Computed values

AuN2Te (space group P-1, no. 2); HSE06+D3(BJ); volume of the conventional unit cell: 201.1 Å³; number of atoms in the cell: 8
Ti5Cr (space group P-62m); r²SCAN; volume of the conventional unit cell (6 atoms): 101.7 Å³; volume per atom: 16.95 Å³
NaGeP (space group P63mc, no. 186); HSE; volume of the conventional unit cell (Z = 2): 130.0 Å³
Na2Co2SeO6 (space group C2/m, no. 12); PBE+U; volume of the conventional unit cell (22 atoms): 258.3 Å³; volume per atom: 11.74 Å³
Hf2ZrTiSe8 (space group P-42m, no. 111); DFT-LDA; volume of the conventional unit cell (12 atoms): 264.1 Å³
Hf3P2Se2S (space group Amm2, no. 38); PET-OMat-S (machine-learned potential); volume of the conventional unit cell (Z = 2): 328.0 Å³
ordered Cd0.5Zn0.5O (space group Pmc21, no. 26); GGA-PBEsol; volume of the conventional unit cell (8 atoms): 111.2 Å³
LiY4AgO8 (space group Cmmm); r²SCAN; volume of the conventional unit cell: 350.3 Å³; number of atoms in the cell: 28
stannite Ag2ZnSnTe4; PET-OMat-S (machine-learned potential); volume of the conventional unit cell: 530.7 Å³; number of atoms in the cell: 16; volume per atom: 33.17 Å³
orthorhombic silver thiogallate; r²SCAN; volume of the conventional unit cell (Z = 4): 345.5 Å³
As2O3 (space group P212121); r²SCAN+D4; volume of the conventional unit cell: 332.0 Å³; number of formula units Z: 4; volume per atom: 16.60 Å³
Sr4SSe3 (space group Pmmm, no. 47); r²SCAN; volume of the conventional unit cell: 240.4 Å³; number of formula units Z: 1
TaMo7 (space group P4/mmm, no. 123); GGA-PBEsol; volume of the conventional unit cell: 124.6 Å³; number of formula units Z: 1
NbCl2Br2 (space group Cm, no. 8); PBE+D3(BJ); volume of the conventional unit cell (20 atoms): 531.8 Å³
Ca2IrIn8 (space group P4/mmm, no. 123); r²SCAN; volume of the conventional unit cell (Z = 1): 265.6 Å³
Sb6O8S (space group R-3, no. 148); HSE; volume of the conventional unit cell (hexagonal axes): 788.9 Å³; number of atoms in the cell: 45